DFT results

Within r2SCAN+rVV10, NbTl2Br2Cl4 (#12) is found to have a unit-cell volume (Z = 2) of 501.5 Å³. Within HISS, Al2Ga4SbAs5 (#5) is found to have a unit-cell volume of 458.9 Å³ and a number of formula units Z of 2.